DFT results

According to DFT-r2SCAN, Ag3Ca2 (R-3m) has an electronic DOS at the Fermi energy of 0.41 per eV per atom.
At the DFT-r2SCAN level, Nb4Ta4V (I4/mmm) shows a cell volume per atom of 17.7 Å^3/atom.
At the DFT-r2SCAN level, BTiW (Cmcm) shows an EFG Vzz (Ti) of 1.16 ×10²¹ V/m², an electric field gradient asymmetry η at the titanium nucleus of 0.12, an absolute value of the nuclear quadrupole coupling constant of titanium of 6.93 MHz, a highest NQR transition frequency for Ti of 1.48 MHz, an EFG Vzz (W) of 5.94 ×10²¹ V/m² and an electric field gradient asymmetry η at the tungsten nucleus of 0.38.
At the mTASK level, NaPoS2 (I4_1/amd) shows a D(E) averaged from about 0.4 eV below to about 0.4 eV above EF of 0.187 states/eV per atom.
At the DFT-r2SCAN level, AlGeNO2 (Cc) shows a density of 5.21 g/cc, a decomposition energy ΔEd (compound minus competing phases) of 215 meV per atom and a cohesive energy of 5.36 eV atom⁻¹.
According to HSE06 + SOC, electrons in HfRh3B (Pm-3m) has a peak τ-scaled power factor σS²/τ at 600 K under the constraint abs(S) ≥ 100 μV K⁻¹ of 8.6 ×10¹⁰ W/(m K² s).
Experimentally, CaF2 (Fm-3m) has a surface ionisation energy of 11.96 eV (printed as work function, Fermi energy plus half the gap). According to DFT-HSE06, a (001) slab of calcium difluoride (CaF2) (Pnma) (outermost layer F, subsurface Ca, from the bulk band edges) has a surface ionisation energy of 9.08 eV.
At the r2SCAN with HSE06 band edges level, Se vacancy in Cu2InAlSe4 (I-4) shows a transition level (2+/0) above Ev of 0.26 eV and a transition level (2+/0) below Ec of 1.21 eV.
According to rev-vdW-DF2, B2CoLa2NiRh4 (I4/mmm) has a D(E) averaged from about 0.2 eV below to about 0.2 eV above EF of 0.396 states/eV per atom, a spin polarization near EF of -41.07 % and a largest on-site spin moment of 0.483 μB.
According to DFT-r2SCAN, Ag3Ca2O6Ta (C2/m) has a √⟨u²⟩ per Cartesian component for Ag at 0 K of 0.047 Å, a √⟨u²⟩ per Cartesian component for Ca at 0 K of 0.048 Å, a √⟨u²⟩ per Cartesian component for Ta at 0 K of 0.029 Å and a √⟨u²⟩ per Cartesian component for O at 0 K of 0.055 Å.
According to DFT-r2SCAN, Pt5Si2 (P4/mmm) has a net magnetization of 0.00 μB per atom.
According to DFT-r2SCAN, IrLi6O6 (R-3) has an EFG Vzz (Li) of -0.114 ×10²¹ V/m², an absolute value of the nuclear quadrupole coupling constant of lithium of 0.111 MHz, a highest NQR transition frequency for Li of 0.059 MHz, an EFG Vzz (O) of 7.89 ×10²¹ V/m² and an electric field gradient asymmetry η at the oxygen nucleus of 0.23.
At the DFT-r2SCAN level, the (10-10) surface of Nb2PtGa3 (P63/mmc) (ending in Nb2Ga over 2 Ga) shows a shift of the outer Nb atoms toward the vacuum, relative to the slab midplane of -0.35 Å and a shift of the outer Ga atoms toward the vacuum, relative to the slab midplane of 0.19 Å.
When NaNO2 (Imm2) is measured, the optical gap is 3.14 eV (single crystal, 298 K, approximate, optical absorption edge). At the r2SCANh level, ferroelectric sodium nitrite shows a calculated band gap Eg of 3.93 eV.
At the DFT-PBEsol level, Ga2HgS2Se2 (C2) (+3% [100]/[010] shear strain) (remark: doubtful) shows a total (electronic + ionic) dielectric constant of 12.5.
At the DFT-PBEsol level, PtW8 (I4/mmm) shows an elastic constant C33 of 461.6 GPa, an elastic constant C44 of 124.2 GPa, a ν (Hill average) of 0.345, a longitudinal wave velocity of the polycrystalline aggregate of 4.840 km/s, a speed of sound (shear waves, polycrystal) of 2.354 km/s and an elastic Debye temperature θD of 314.4 K.
At the DFT-r2SCAN level, Ag4Sc (I4/m) shows a net magnetization of 0.00 μB per atom.
At the DFT-r2SCAN level, AsSc4Te3 (Cmmm) shows a mean onsite force constant of the scandium atoms of 85 N/m, a mean onsite force constant of the arsenic atoms of 152 N/m and a mean onsite force constant of the tellurium atoms of 105 N/m.
At the MACE-MPA-0 (machine-learned potential) level, BeCu2PbSe4 (C2) shows an E − E(I-42m ordering) of -1.002 meV per atom.
According to DFT-r2SCAN, a (001) slab of Ni3Sn2 (Pnma) (outermost layer Sn, subsurface 3 Ni) has a shift of the outer Sn atoms toward the vacuum, relative to the slab midplane of 0.12 Å.
At the DFT-r2SCAN level, B2GeMg2Ni5 (P4/mbm) shows an interband contribution to ε2 at 3 eV of 8.8 and an interband contribution to ε2 at 5 eV of 9.8.
According to DFT-r2SCAN, Ga6Mg12Sn (R-3) has a cell volume per atom of 20.1 Å^3/atom.
At the PBEsol+DMFT level, Al2NiPd6 (Fmmm) shows a highest long-lived on-site d-electron moment in the paramagnetic (PM) phase of 0.674 μB and a largest instantaneous d-shell magnetic moment of 1.044 μB.
According to DFT-r2SCAN, a (100) slab of yttrium pentaphosphide (YP5) (P2_1/m) (outermost layer a half-occupied layer of Y, subsurface 3 P) has an occupied surface-state level above the bulk VBM of 0.13 eV and a mean tensile surface stress (τ11 + τ22)/2 of -1.8 N/m.
At the DFT-r2SCAN level, BGa5N6 (P3m1) shows a cell volume per atom of 10.5 Å^3/atom.
At the r2SCAN+rVV10 level, C4H2KN3O (P2_1/c) shows a m*h,b of 17 m_e and a mh at 29° to [100] of 47 m_e.
According to DFT-r2SCAN, Mg6NiAu5 (Cmmm) (remark: metallic, and in good metals electrons carry most of the heat) has a ratio of bulk modulus to shear modulus of 2.92, a longitudinal wave speed cL of 3.72 km/s, a transverse sound velocity of 1.80 km/s, a mean acoustic wave velocity of 2.02 km/s, a θ_Debye of 235 K and a minimum lattice thermal conductivity of 0.62 W m⁻¹ K⁻¹.
At the HSE06 + SOC level, α-TiNI (Pmmn) shows an undoped Seebeck coefficient at 300 K in the density-of-states scattering model of 428 μV/K, an undoped Seebeck coefficient at 600 K in the density-of-states scattering model of 129 μV/K and an undoped Seebeck coefficient at 900 K in the density-of-states scattering model of 10 μV/K.
According to DFT-PBEsol, Bi2O8SbV (I-4) (remark: doubtful: the cell and its end members may not have kept one structure) has a ΔH_mix relative to BiVO4 (I41/a) and BiSbO4 (I41/a) of 15.2 meV per atom.
At the HSE06 + SOC level, holes in CdF7RbZr (Cmcm) (remark: The holes are so heavy that they may hop rather than move in bands, which the calculation assumes) shows a Seebeck coefficient α for a doping density of 1e+18/cm³ at 900 K of 825 μV/K, a Seebeck coefficient α for a doping density of 1e+19/cm³ at 900 K of 627 μV/K, a Seebeck coefficient α for a doping density of 1e+20/cm³ at 900 K of 428 μV/K and a Seebeck coefficient α for a doping density of 1e+21/cm³ at 900 K of 225 μV/K.
According to DFT-r2SCAN, PbPd2O4 (I41/a) has a minimum palladium–oxygen bond distance d_min of 2.00 Å and a minimum lead–oxygen bond distance d_min of 2.34 Å.
According to DFT-r2SCAN, Co2RuSc8 (C2/m) has a stiffness coefficient c46 of -1.7 GPa.